Simulation summary

Q: What does DFT-HSE06 give for half-Heusler ScPtSb?
A: The net spin moment is 0.00 μB/atom.

Task: estimate the DFT-PBEsol result for TiW3Al2C2 (P3m1).
Answer: unit-cell parameter a 2.991 Å, lattice constant c 13.53 Å, volumetric mass density 10.74 g/cm3 and average nearest-neighbor distance 2.265 Å

Q: What does DFT-r2SCAN give for LaSm₂Nb₃O₁₂ (#141) (remark: 4f levels left out)?
A: The calculated band gap E_g is 4.66 eV.

Task: estimate the WC result for TiVC₂ (#115).
Answer: N(E) within ~0.2 eV of E_F 0.486 states/eV per atom and Fermi velocity averaged over the Fermi surface 3.796 10⁵ m/s

Q: What does r2SCAN+D4 give for LiAu₂PS₄ (#23)?
A: The volume per atom is 23.8 Å³ per atom.

Task: estimate the r2SCAN+D3(BJ) result for CaZn₂P₂ (#164).
Answer: CBM effective mass 0.33 m0

Q: What does DFT (LDA) give for TaCu₂Ga (#225)?
A: The lowest zone-center optical phonon frequency (negative if imaginary) is 155.5 cm^-1.

Q: What does DFT-r2SCAN give for Rh₂SiP₂ (#194)?
A: The volume per atom is 15.1 Å³ per atom.